formula, space group, functional, remark, formation energy [eV per atom]
In3AuSb2Te2, P-4m2, r2SCAN+SOC, -, -0.26
Au3Ba4Ge20, Pm-3n, r2SCAN+rVV10, -, -0.38
In5Ga3Te2Se6, Cm, r2SCAN+D3(BJ), -, -0.60
AlSbB2O6, R-3, rev-vdW-DF2, -, -2.38
KNaLiAs, P21/m, r2SCAN, -, -0.60
SnAgSr2, P4/mmm, r2SCAN, -, -0.51
CrBrCl, Cm, r2SCAN+U+rVV10, -, -1.15
AuCu9Ca2, Imm2, r2SCAN, -, -0.17
Al3O5, P-1, r2SCAN, -, -3.06
Zn4Cu6VTa, I4/mmm, SCAN, doubtful: it includes the strain energy of another functional's geometry, -0.04
RhLaSbO, P4/nmm, r2SCAN, -, -2.05
PdBa8As2, C2/m, r2SCAN, -, -0.68